Computed values

According to self-consistent phonons (a learned potential corrected by r²SCAN, on DFT's structure as the potential relaxed it when warm), GeSi9 (I-4m2) (temperature: 300) has a vibrational free energy at 300 K from SCPH with an r2SCAN-corrected potential of 32.1 meV/atom, a SCPH phonon entropy S_ph(300 K) from an ML potential with an r²SCAN correction of 201 J/(mol K), an onset temperature of phonon stability (SCPH, ML potential corrected to r²SCAN) of 0.0 K and a σ^A (300 K, SCPH, r2SCAN-corrected MLIP, no zero-point motion) of 0.14. At the PBEsol, harmonic level, TbB2 (P6/mmm) shows a maximum lattice vibrational frequency at the PBEsol level of 668 cm-1, a most negative imaginary-mode wavenumber calculated with the PBEsol functional (0 if none) of 0 cm-1, a lowest zone-centre optic phonon wavenumber calculated with PBEsol (negative when imaginary) of 337 cm-1 and a constant-volume heat capacity at 298 K (PBEsol, harmonic approximation) of 54.9 J/(mol K). At the DFT-PBEsol level, zinc-blende InP (F-43m) shows a mean linear thermal expansivity at 300 K of 4.508 ×10⁻⁶ K⁻¹, a Grüneisen constant γ at 300 K of 0.610, a Cp (300 K) of 45.32 J/(mol K) and an entropy S at T = 298.15 K of 64.54 J/(mol K). When it is measured, the linear thermal expansion coefficient is 4.5 10⁻⁶/K (cubic), the Grüneisen parameter is 0.6 (high-temperature value, thermal expansion), the heat capacity is 44.6 J/(mol K) (zincblende, 300 K) and the standard entropy is 59.8 J/(mol K) (298 K). At the PET-OMAD-S (machine-learned potential) level, ordered Zn0.75Cd0.25Se (P-43m) shows a mean linear thermal expansivity at 300 K of 6.730 ×10⁻⁶ K⁻¹, a Grüneisen constant γ at 300 K of 0.719, a Cp (300 K) of 47.76 J/(mol K) and an entropy S at T = 298.15 K of 75.72 J/(mol K).